First-principles data

| Formula | Space group | Functional | Remark | Result |
|---|---|---|---|---|
| hexagonal PbFCl | P6₃/mmc, hexagonal | SevenNet-l3i5 (machine-learned potential) | - | volume of the conventional unit cell 131.4 Å³; number of formula units Z 2; volume per atom 21.90 Å³ |
| Y3S4 | I4/mmm | r²SCAN | - | cell volume (Z = 2) 331.8 Å³; volume per atom 23.70 Å³ |
| L-SbOF | Pnma | rev-vdW-DF2 | - | cell volume V 212.2 Å³; number of atoms in the cell 12; volume per atom 17.68 Å³ |
| tetragonal hafnium carbonate | I4̄2d, tetragonal | r2SCAN+rVV10 | - | unit cell volume (36 atoms) 468.4 Å³; volume per atom 13.01 Å³ |
| orthorhombic Au₂GeSe₃ | Imm2, orthorhombic | PBEsol | - | volume of the conventional unit cell (Z = 2) 297.3 Å³; volume per atom 24.78 Å³ |
| 1T-titanium diselenide | - | PBE+D3(BJ) | - | unit cell volume 61.51 Å³; number of atoms in the cell 3 |
| hexagonal Mo₂FeNi₃ intermetallic | P6₃/mmc, hexagonal | r²SCAN | - | cell volume (Z = 2) 148.2 Å³ |
| HfZrCoSi2 | C2/m | PBEsol | - | unit cell volume (Z = 4) 309.1 Å³ |
| Cu2InScO4 | R-3m | PBEsol | - | unit cell volume (hexagonal axes) 315.2 Å³; number of formula units Z 3 |
| hexagonal BaYO(BO₃) | P6̄, hexagonal | r²SCAN | - | volume of the conventional unit cell (Z = 1) 101.5 Å³; volume per atom 14.50 Å³ |
| orthorhombic thorium osmium phosphide (ThOs₂P₂) | Pnma, orthorhombic | r2SCAN+rVV10 | - | unit cell volume 329.4 Å³; number of formula units Z 4 |
| olivine-type Mg₂SnSe₄ | - | r2SCAN+rVV10 | - | cell volume (28 atoms) 698.9 Å³; volume per atom 24.96 Å³ |
| Na2Be2AsP | Pmma | HSEsol | - | cell volume 211.0 Å³; number of atoms in the cell 12 |
| monoclinic La₂Co₃RhPt₆ intermetallic | C2/m, monoclinic | SevenNet-0 (machine-learned potential) | not the ground state | conventional cell volume (24 atoms) 426.0 Å³; volume per atom 17.75 Å³ |
| monoclinic indium bismuth phosphide (In₈Bi₃P₅) | C2, monoclinic | PBEsol | - | volume of the unit cell 1001 Å³; number of atoms in the cell 32 |
| tetragonal MgAl intermetallic | P4/mmm, tetragonal | r²SCAN | - | unit cell volume (2 atoms) 37.72 Å³ |
| hexagonal europium nickel antimonide (EuNiSb) | P6₃/mmc, hexagonal | r²SCAN | - | unit cell volume (Z = 2) 142.0 Å³ |
| tetragonal V₄Re intermetallic | I4/m, tetragonal | PET-OMat-S (machine-learned potential) | - | volume of the conventional unit cell 136.5 Å³; number of formula units Z 2 |
| trigonal Ni₃Pd₆Sn₂Bi intermetallic | P3m1, trigonal | PBEsol | - | unit cell volume 181.7 Å³; number of atoms in the cell 12; volume per atom 15.14 Å³ |
| trigonal SiGe₃O₈ | P3, trigonal | rigid-ion Morse (force field) | - | conventional cell volume 235.5 Å³; number of formula units Z 1; volume per atom 19.62 Å³ |
| orthorhombic Sc₆CuGa₅ intermetallic | Cmmm, orthorhombic | r²SCAN | - | cell volume V (Z = 2) 441.4 Å³; volume per atom 18.39 Å³ |
| Al3GaP4 | P63mc | PBE | - | volume of the unit cell 333.9 Å³; number of formula units Z 2 |
| orthorhombic In₃AlP₂Sb₂ | Cmm2, orthorhombic | LDA | - | unit cell volume 442.4 Å³; number of atoms in the cell 16; volume per atom 27.65 Å³ |
| tetragonal dichromium boride | I4/mcm, tetragonal | optB88-vdW | - | unit-cell volume 112.3 Å³; number of formula units Z 4; volume per atom 9.356 Å³ |
| triclinic CrWI₂Cl₄ | P1̄, triclinic | r2SCAN+U | - | unit cell volume 253.8 Å³; number of atoms in the cell 8 |
| monoclinic sodium strontium thorium oxide (Na₂SrThO₄) | P2/m, monoclinic | r²SCAN | - | conventional cell volume 126.8 Å³; number of formula units Z 1 |
| rhombohedral silver tin selenide (Ag₂SnSe₂) | R3̄m, rhombohedral | r²SCAN | - | unit cell volume (hexagonal axes) 343.2 Å³; number of formula units Z 3 |
| cubic nickel antimonide (Ni₃Sb) | Pm3̄m, cubic | PBEsol | - | unit-cell volume 49.85 Å³; number of formula units Z 1 |
| C6H6S6 | P21/c | rVV10 | - | conventional cell volume (36 atoms) 479.3 Å³ |
| MnGe2 | Pmmm | r²SCAN | - | unit cell volume (Z = 1) 49.50 Å³ |
| trigonal Zr₃S₂Se₂Te₂ | P3m1, trigonal | r2SCAN+D3(BJ) | - | unit cell volume (9 atoms) 237.0 Å³ |
| orthorhombic thallium strontium chloride (TlSrCl₃) | Pnma, orthorhombic | r2SCAN+rVV10 | - | unit cell volume (20 atoms) 623.2 Å³; volume per atom 31.16 Å³ |